Compound & Symmetry & Case & Functional & Remark & Result & experiment \\
\hline
BP(100) grown on Ba$_2$ZnBi$_2$(010) & - & - & r2SCAN+rVV10 & - & work of separation W$_{sep}$ 1.06 J m-2; shortest distance across the interface 2.79 Å; interface dipole 2.59 eV & - \\
rhombohedral ordered Cd$_{0.5}$Hg$_{0.5}$Te & R3m & - & HISS & - & volume per atom 34.7 Å^3/atom & - \\
RhAu2Zn8 & C2/m & - & r²SCAN & - & mean Bader basin volume V$_{Bader}$ of Rh 18.9 Å3; mean Bader basin volume V$_{Bader}$ of Au 21.9 Å3; mean Bader basin volume V$_{Bader}$ of Zn 13.3 Å3 & - \\
ZnSn2O5 & Cmcm & (001) surface, ending in half a plane of ZnO over O & r²SCAN & - & surface energy per unit area 1.21 J m-2 & - \\
film of CuInSe$_2$(103) on ScVO$_4$(101) & - & - & r2SCAN+rVV10 with HSE06 band edges & - & ΔE$_v$ (film relative to the substrate) 3.30 eV; ΔE$_c$ (film relative to the substrate) -0.10 eV & - \\
YBiHf2O8 & P-1 & partner: Ag(001) & r2SCAN+rVV10 & - & W$_{ad}$ on Ag(001) (r²SCAN+rVV10) 1.75 J m-2 & - \\
monoclinic BiLaCs$_2$Se$_4$ & P2/m & - & r2SCAN+rVV10 shifted to the HSE06 gap & - & long-wavelength refractive index 2.56; electronic contribution to the dielectric constant 6.57; real part of the complex refractive index at 589 nm 2.85; long-wavelength Δn 0.189; double refraction for 589 nm light 0.317; E$_{onset}$ (direct absorption, α = 1/μm) 2.71 eV & - \\
monoclinic Sn$_2$OF$_2$ & C2/m & - & rVV10 & - & min. optical phonon freq. at Γ (imag. as negative) 48.99 cm⁻¹ & - \\
sanguite (potassium trichlorocuprate(II)) & - & - & r2SCAN+U & - & E above hull 0.0 meV/atom; calculated density 2.87 g/cc & density 2.86 g/cm³ (monoclinic) \\
rhombohedral Fe$_3$MnSi$_4$(01$\bar{1}$2) surface & R3 & - & r²SCAN & - & surface energy per unit area 1.91 J m-2 & - \\
TeSO4 & C2/c & at 4 GPa & SevenNet-l3i5+D3(BJ) (machine-learned potential) & doubtful: it relaxed to a cell whose proportions differ from the given one's by over 8% & volume per atom 13.4 Å^3/atom & - \\
Y2IrGa3 & Cm & - & r²SCAN & - & shortest Ir–Ga bond length 2.52 Å; shortest Ga–Ga distance 2.56 Å; shortest Y–Ga bond length 3.01 Å & - \\
trigonal Hf$_2$C & P$\bar{3}$m1 & - & PET-OMAD-S (machine-learned potential) & - & volume per atom 16.2 Å^3/atom & - \\
Fe2RhPt6 & C2/m & - & r²SCAN & - & magnetic moment per atom 1.03 μB per atom & - \\
wurtzite-kesterite silver zinc tin sulfide(10$\bar{2}$) surface & - & - & r²SCAN & - & surface energy per unit area 0.41 J m-2 & - \\
cubic SnCa$_6$O$_8$ & Fm$\bar{3}$m & - & HSE & doubtful & hole effective mass (harmonic mean over directions) 2.810 m0 & - \\
hexagonal Os$_3$VB$_4$ & P$\bar{6}$m2 & - & r²SCAN & - & magnetic moment per atom 0.00 μB per atom & - \\
cubic SnPd$_4$Se$_8$ & F$\bar{4}$3m & - & r²SCAN & - & DOS at E$_F$ 0.75 per eV per atom & - \\
stannite Cu2ZnSiTe4 & I-42m & temperature: 300 & Boltzmann equation in r2SCAN & - & mean κ$_{lat}$ at T = 300 K obtained by solving the phonon Boltzmann equation with r2SCAN force constants 8.61 W/(m K); smallest principal value of the lattice thermal conductivity tensor at 300 K from the Boltzmann transport equation with r²SCAN 7.33 W/(m K); max/min LTC anisotropy at 300 K (DFT-r2SCAN + BTE) 1.26; mean fractional phonon linewidth at T = 300 K from r²SCAN Boltzmann transport calculations 1.01 %; coherence fraction κ$_C$/(κ$_P$ + κ$_C$) at 300 K from r2SCAN BTE calculations 1.04 % & - \\
rhombohedral Bi$_3$O$_4$F & R$\bar{3}$m & - & HSE & - & calculated bandgap energy 3.35 eV & - \\
trigonal YSr$_2$S$_3$ & P$\bar{3}$m1 & - & r²SCAN & - & wavelength at the reflectance minimum 550 nm; reflectivity at the bottom of the spectral dip 3 % & - \\
cubic Ga$_{16}$Pd$_7$Zr$_6$ & Fm$\bar{3}$m & - & r²SCAN & - & volume per atom 16.5 Å^3/atom & - \\
rhombohedral Co$_2$PbRbCl$_8$ & R$\bar{3}$ & - & r2SCAN+U+rVV10 & - & local magnetic moment on Pb 0.07 Bohr magnetons; local magnetic moment on Co 2.60 Bohr magnetons & - \\
Sr3MgGe2 & Ibam & - & r²SCAN & - & main component V$_{zz}$ of the EFG tensor at Mg -0.063 ×10²¹ V/m²; η$_Q$(Mg) 0.58; Mg quadrupolar coupling constant C$_Q$ (absolute value) 0.305 MHz; highest Mg NQR frequency 0.086 MHz; main component V$_{zz}$ of the EFG tensor at Ge -6.40 ×10²¹ V/m²; η$_Q$(Ge) 0.85 & - \\